1. ordered CdTe0.8Se0.2 (P3m1): r2SCAN+rVV10 electron density of states mass 0.13 m_e, effective density of conduction states at 300 K 1.1e+18 per cm³, distance to the next conduction band 0.47 eV, hole mass 0.94 m_e, hole density of states mass 1.3 m_e, effective density of valence states at 300 K 3.6e+19 per cm³
2. CoGeTe (Pbca): DFT (r2SCAN) electron density of states mass 0.98 m_e, effective density of conduction states at 300 K 2.4e+19 per cm³, distance to the next conduction band 0.02 eV, hole mass 0.69 m_e, hole density of states mass 1.5 m_e, effective density of valence states at 300 K 4.4e+19 per cm³
3. NaNiCo3O8 (C2/m): r2SCAN+U electron density of states mass 12 m_e, effective density of conduction states at 300 K 1.1e+21 per cm³, distance to the next conduction band of its spin 0.16 eV, hole mass 4.0 m_e, hole density of states mass 10 m_e, effective density of valence states at 300 K 8.3e+20 per cm³
4. CsCrMoF6 (C2/c): r2SCAN+U electron density of states mass 17 m_e, effective density of conduction states at 300 K 1.8e+21 per cm³, distance to the next conduction band of its spin 0.00 eV, hole density of states mass 32 m_e, effective density of valence states at 300 K 4.5e+21 per cm³, distance to the next valence band of its spin 0.00 eV
5. Pb2(CO3)F2 (Pbcn): DFT (r2SCAN) electron density of states mass 1.6 m_e, effective density of conduction states at 300 K 5.1e+19 per cm³, distance to the next conduction band 0.06 eV, hole mass 2.2 m_e, hole density of states mass 2.1 m_e, effective density of valence states at 300 K 7.8e+19 per cm³
6. ordered Hf0.5Ti0.5O2 (P1): DFT (r2SCAN) electron density of states mass 9.5 m_e, effective density of conduction states at 300 K 7.3e+20 per cm³, distance to the next conduction band 0.09 eV, hole mass 4.6 m_e, hole density of states mass 4.9 m_e, effective density of valence states at 300 K 2.7e+20 per cm³
7. Sr4Hf3O10 (I4/mmm): DFT (r2SCAN) electron density of states mass 0.87 m_e, effective density of conduction states at 300 K 2e+19 per cm³, distance to the next conduction band 0.07 eV, hole mass 2.5 m_e, hole density of states mass 3.5 m_e, effective density of valence states at 300 K 1.6e+20 per cm³
8. MgTiSiO5 (Cc): DFT (r2SCAN) electron density of states mass 4.2 m_e, effective density of conduction states at 300 K 2.1e+20 per cm³, distance to the next conduction band 0.08 eV, hole mass 5.0 m_e, hole density of states mass 11 m_e, effective density of valence states at 300 K 9e+20 per cm³
9. Rb2Na2CeSe4 (C2/m): r2SCAN+rVV10 electron density of states mass 33 m_e, effective density of conduction states at 300 K 4.7e+21 per cm³, distance to the next conduction band 0.01 eV, hole mass 3.4 m_e, hole density of states mass 5.5 m_e, effective density of valence states at 300 K 3.3e+20 per cm³
10. CsFePO4·6H2O (P1): r2SCAN+U electron density of states mass 0.33 m_e, effective density of conduction states at 300 K 4.7e+18 per cm³, distance to the next conduction band of its spin 0.22 eV, distance to the conduction bottom of the other spin 0.08 eV, hole density of states mass 23 m_e, effective density of valence states at 300 K 2.8e+21 per cm³
11. Sr2CoO4 (P21/c): r2SCAN+U electron density of states mass 18 m_e, effective density of conduction states at 300 K 1.9e+21 per cm³, distance to the next conduction band of its spin 0.00 eV, hole mass 22 m_e, hole density of states mass 12 m_e, effective density of valence states at 300 K 1e+21 per cm³
12. Na2YMoO4(PO4) (Ibca): DFT (r2SCAN) electron density of states mass 5.4 m_e, effective density of conduction states at 300 K 3.2e+20 per cm³, distance to the next conduction band 0.00 eV, hole mass 14 m_e, hole density of states mass 12 m_e, effective density of valence states at 300 K 1e+21 per cm³
13. Nd2Mo4O15 (P-1): DFT (r2SCAN) electron density of states mass 12 m_e, effective density of conduction states at 300 K 9.8e+20 per cm³, distance to the next conduction band 0.17 eV, hole mass 12 m_e, hole density of states mass 11 m_e, effective density of valence states at 300 K 9.7e+20 per cm³
14. Rb2USi4O12 (P-1): DFT (r2SCAN) electron density of states mass 36 m_e, effective density of conduction states at 300 K 5.4e+21 per cm³, distance to the next conduction band 0.00 eV, hole density of states mass 21 m_e, effective density of valence states at 300 K 2.4e+21 per cm³, distance to the next valence band 0.00 eV
15. Cs2KYAs2 (Ibam): r2SCAN+rVV10 electron density of states mass 0.47 m_e, effective density of conduction states at 300 K 8e+18 per cm³, distance to the next conduction band 0.00 eV, hole mass 1.3 m_e, hole density of states mass 2.4 m_e, effective density of valence states at 300 K 9.4e+19 per cm³
16. Rb2Ag2US4 (C2/m): r2SCAN+rVV10 electron density of states mass 2.4 m_e, effective density of conduction states at 300 K 9.6e+19 per cm³, distance to the next conduction band of its spin 0.12 eV, distance to the conduction bottom of the other spin 0.77 eV, hole mass 2.5 m_e, hole density of states mass 3.1 m_e
17. SrAgBiTe3 (P21/m): r2SCAN+rVV10 electron density of states mass 0.67 m_e, effective density of conduction states at 300 K 1.4e+19 per cm³, distance to the next conduction band 0.23 eV, hole mass 0.82 m_e, hole density of states mass 2.5 m_e, effective density of valence states at 300 K 9.8e+19 per cm³
18. BaSrAuBi (F-43m): r2SCAN+rVV10 electron density of states mass 0.94 m_e, effective density of conduction states at 300 K 2.3e+19 per cm³, distance to the next conduction band 0.93 eV, hole mass 0.27 m_e, hole density of states mass 1.4 m_e, effective density of valence states at 300 K 4.3e+19 per cm³
19. Hg5CrO6 (C2/c): r2SCAN+U electron density of states mass 0.57 m_e, effective density of conduction states at 300 K 1.1e+19 per cm³, distance to the next conduction band 0.60 eV, hole mass 1.7 m_e, hole density of states mass 2.2 m_e, effective density of valence states at 300 K 8.2e+19 per cm³
20. Nb2F13 (P-1): r2SCAN+rVV10 electron density of states mass 22 m_e, effective density of conduction states at 300 K 2.7e+21 per cm³, distance to the next conduction band of its spin 3.38 eV, distance to the conduction bottom of the other spin 3.39 eV, hole density of states mass 36 m_e, effective density of valence states at 300 K 5.5e+21 per cm³
21. Gd6BCl12 (R-3): r2SCAN+rVV10 electron density of states mass 2.6 m_e, effective density of conduction states at 300 K 1.1e+20 per cm³, distance to the next conduction band of its spin 0.00 eV, distance to the conduction bottom of the other spin 0.38 eV, hole mass 1.9 m_e, hole density of states mass 1.2 m_e
22. Mg2Cr3TiS8 (R-3m): DFT (r2SCAN) electron density of states mass 3.7 m_e, effective density of conduction states at 300 K 1.8e+20 per cm³, distance to the next conduction band of its spin 0.00 eV, distance to the conduction bottom of the other spin 0.04 eV, hole mass 2.0 m_e, hole density of states mass 4.0 m_e
23. paraelectric hexagonal YGaO3: DFT (r2SCAN) electron density of states mass 0.38 m_e, effective density of conduction states at 300 K 5.8e+18 per cm³, distance to the next conduction band 1.01 eV, hole mass 1.4 m_e, hole density of states mass 2.1 m_e, effective density of valence states at 300 K 7.6e+19 per cm³
24. C4H5ON2I (P-1): r2SCAN+rVV10 electron density of states mass 3.9 m_e, effective density of conduction states at 300 K 2e+20 per cm³, distance to the next conduction band 0.11 eV, hole mass 3.0 m_e, hole density of states mass 3.4 m_e, effective density of valence states at 300 K 1.6e+20 per cm³